delafossite copper indium oxide by DFT-r2SCAN → ρ_calc 6.38 g/cm³